{"formula": "Mn₂CrSbO₆", "sg": "P2₁/c", "xc": "r2SCAN+U", "net moment per formula unit [μB]": 0.00}
{"formula": "CeOsB₄", "sg": "Cmmm", "xc": "r2SCAN meta-GGA", "net moment per formula unit [μB]": 0.00}
{"formula": "Hf₄NiBi₂", "sg": "I4/mcm", "xc": "r2SCAN meta-GGA", "net moment per formula unit [μB]": 0.00}
{"formula": "KAuCl₃", "sg": "I4/m", "xc": "r2SCAN+rVV10", "net moment per formula unit [μB]": 0.00}
{"formula": "LaAcCoAlO₆", "sg": "F4̄3m", "xc": "r2SCAN meta-GGA", "net moment per formula unit [μB]": 0.00}
{"formula": "BaRu₄P₃", "sg": "P4/mmm", "xc": "r2SCAN meta-GGA", "net moment per formula unit [μB]": 0.00}
{"formula": "Nb₂W₅", "sg": "R3̄m", "xc": "r2SCAN meta-GGA", "net moment per formula unit [μB]": 0.00}
{"formula": "SrCaYRuO₆", "sg": "Pc", "xc": "r2SCAN meta-GGA", "net moment per formula unit [μB]": 0.00}